Simulation summary

- AlMg2BiO6 in R3, No. 146: r2SCAN energy of formation -2.32 eV/atom
- FeMn2Ge in F-43m, No. 216: r2SCAN permittivity at 633 nm (ε1) 5.2, permittivity at 633 nm (ε2) 24
- Be3Ta in R-3m, No. 166, (11-26)-oriented surface: r2SCAN work function 4.43 eV
- LaCuPBr in R-3m: r2SCAN+rVV10 mean Bader basin volume (La) 21.3 Å³, mean Bader basin volume (Cu) 14.2 Å³, mean Bader basin volume (P) 23.0 Å³, mean Bader basin volume (Br) 37.8 Å³
- B substituting for Si at the TiN(111)/Si(111) interface, 1.95×10¹⁴ cm⁻²: HSE06 (remark: a lone dopant may differ; an idealized interface; the same calculation in r2SCAN failed its lab check) electron barrier 0.52 eV, hole barrier 0.63 eV
- Y2S in P4/nmm: r2SCAN+rVV10 nearest neighbours (Y–S) 2.72 Å
- hexagonal NbB2(0001) on cubic LaRh2(111): r2SCAN+rVV10 work of separation 4.30 J/m², shortest distance across 2.24 Å, contact potential 3.36 eV
- W2CrTe2Se4 in Pc, No. 7, calculated at 300 K: r2SCAN+rVV10 (remark: metallic, and in good metals electrons carry most of the heat; the lattice part leaves out scattering by electrons, so may be too high) lattice thermal conductivity within one 100 nm grain (a) 0.49 W/(m K), lattice thermal conductivity within one 100 nm grain (b) 15 W/(m K), lattice thermal conductivity within one 100 nm grain (c) 15 W/(m K)
- Sn4O9P2 in P21/c, No. 14: r2SCAN mean Bader basin volume (Sn) 23.7 Å³, mean Bader basin volume (P) 2.8 Å³, mean Bader basin volume (O) 15.3 Å³
- Co80Hf20 metallic glass: r2SCAN (remark: a learned potential made the glass) harmonic heat capacity (500 K) 0.294 J/(g K), harmonic heat capacity (600 K) 0.296 J/(g K)
- CsNaIn2I8 in P-3: r2SCAN+rVV10 nearest neighbours (In–I) 2.73 Å, nearest neighbours (Na–I) 3.14 Å, nearest neighbours (Cs–I) 4.29 Å
- Ir3TiLa2Si4 in P-4m2, No. 115: r2SCAN (remark: metallic, and in good metals electrons carry most of the heat) bulk over shear modulus 3.69, longitudinal sound speed 4.74 km/s, transverse sound speed 2.11 km/s, mean sound speed 2.39 km/s, Debye temperature 270 K, minimum lattice thermal conductivity 0.72 W/(m K)
- Ca3B2N4 in R-3m, No. 166, neutral N-site vacancy (VN), N-rich regime: r2SCAN defect formation energy 4.31 eV
- La2Rh4FeAs3 in P-4m2: r2SCAN+SOC density of states within about 0.2 eV of the Fermi level 0.517 states/eV per atom, largest spin moment on one atom 3.020 μB, largest orbital moment on one atom, in size 0.055 μB
- VRhPdS4 in Imma, No. 74: r2SCAN electrons per atom (filled shells, Pd 4d) 8.9, band centre from the Fermi level (filled shells, Pd 4d) -2.89 eV, electrons per atom (filled shells, Rh 4d) 7.8, band centre from the Fermi level (filled shells, Rh 4d) -2.92 eV, electrons per atom (filled shells, V 3d) 3.7, band centre from the Fermi level (filled shells, V 3d) -2.17 eV
- ScLa2Na3Se6 in C2/m, No. 12: r2SCAN+rVV10 distance to the next valence band 0.00 eV